DFT results

| compound | space group | system | theory | result |
|---|---|---|---|---|
| Cs2P2S6 | Immm, orthorhombic | - | HSEsol | net magnetization 0.00 Bohr magnetons per atom |
| AlIn5Sc2 | I4/mmm, tetragonal | - | PET-OMAD-S (machine-learned potential) | polycrystalline shear modulus in the Voigt-Reuss-Hill approximation 30.12 GPa; Hill-averaged Young's modulus 79.39 GPa; maximum zone-centre vibrational frequency of the computational cell 220.9 cm^-1; ΔE_mix vs. Pm-3m ScAl3 and Pm-3m ScIn3 28.52 meV atom⁻¹; Poisson's ratio (Voigt–Reuss–Hill average) 0.318; isotropic aggregate V_P 4.072 km s⁻¹ |
| Li2Rh3AgBi3 | P63/mcm | - | r²SCAN+rVV10 | net magnetization 0.00 Bohr magnetons per atom |
| BGaPSb | P3m1, trigonal | 6 GPa | DFT-PBEsol | calculated bandgap energy 0.53 eV |